Calculated properties

compound  space group  case  functional  result
NiAg4Al5  Pm, #6  -  WC  average DOS within approximately ±0.4 eV of the Fermi level 0.277 states/eV per atom
face-centered tetragonal In  -  -  DFT (PBEsol)  average DOS within approximately ±0.4 eV of the Fermi level 0.415 states/eV per atom
Hf2ZrGa3Al6  Fmmm, #69  (001) biaxial strain, ε = +1.6%  vdW-DF  average DOS within approximately ±0.4 eV of the Fermi level 0.336 states/eV per atom; ΔE vs. the undeformed cell 6.708 meV/atom; average in-plane normal stress (+ tensile, − compressive) 3.511 GPa
Zr2HfNbSe8  C2/m, #12  -  vdW-DF  average DOS within approximately ±0.4 eV of the Fermi level 0.394 states/eV per atom
FeGe2  I4/mcm  Au substituting for Ge, 1 in 16  HSE06 hybrid DFT  average DOS within approximately ±0.4 eV of the Fermi level 0.251 states/eV per atom; spin polarization ratio near the Fermi energy 11.14 %; largest atomic spin magnetic moment 2.498 Bohr magnetons
Mg8ScPt6  R-3, #148  -  r²SCAN+SOC  average DOS within approximately ±0.4 eV of the Fermi level 0.387 states/eV per atom
IrSn  P-3m1, #164  substitutional Zn on the Sn site (ZnSn), 1 in every 18 substituted  DFT (PBEsol)  average DOS within approximately ±0.4 eV of the Fermi level 0.488 states/eV per atom
Ti2Mn2Ir2ZnAl  P-4m2  neutral Al vacancy, 32-atom cell  DFT (PBEsol)  average DOS within approximately ±0.4 eV of the Fermi level 0.801 states/eV per atom; spin polarization ratio near the Fermi energy -60.96 %; total magnetic moment per cell 14.42 Bohr magnetons; largest atomic spin magnetic moment 2.795 Bohr magnetons
LaVNiP2  I-4m2, #119  substitutional Sr on the La site (Sr_La), 1 in every 5 substituted  HSE06 hybrid DFT  average DOS within approximately ±0.4 eV of the Fermi level 0.210 states/eV per atom; spin polarization ratio near the Fermi energy 72.79 %; total magnetic moment per cell 8.915 Bohr magnetons; largest atomic spin magnetic moment 1.821 Bohr magnetons
Sn4S2OSe3Te2  Pm, #6  -  r²SCAN+rVV10  average DOS within approximately ±0.4 eV of the Fermi level 0.213 states/eV per atom
IrO3  R-3c, #167  -  vdW-DF  average DOS within approximately ±0.4 eV of the Fermi level 0.564 states/eV per atom
RuPdGa2  Fm-3m, #225  neutral antisite Ga on the Pd sublattice (GaPd), 32-atom host supercell  HSE06 hybrid DFT  average DOS within approximately ±0.4 eV of the Fermi level 0.338 states/eV per atom
CaPdRuGe2  I-4m2, #119  substitutional Pt on the Pd site (PtPd), 1 in every 5 substituted  r2SCAN meta-GGA  average DOS within approximately ±0.4 eV of the Fermi level 0.363 states/eV per atom
Sr3BiO6  R-3  neutral Sr vacancy, 40-atom cell  DFT-LDA  average DOS within approximately ±0.4 eV of the Fermi level 0.988 states/eV per atom
Ir2TeSeF2  P3m1, #156  P3m1 atomic arrangement with 25% mixed pairs  vdW-DF3-opt2  average DOS within approximately ±0.4 eV of the Fermi level 0.673 states/eV per atom
Sc2NiAl8  P4/mmm, #123  -  DFT-LDA  average DOS within approximately ±0.4 eV of the Fermi level 0.332 states/eV per atom